First-principles data

1. Ga5Al3Sb4As4 [Amm2], -3% uniaxial strain along [100]: HSE06 hybrid DFT calculated smallest direct gap 0.771 eV
2. Bi₄Sb₂S₃ [P3̄m1, no. 164]: HSE06+D3 calculated smallest direct gap 0.935 eV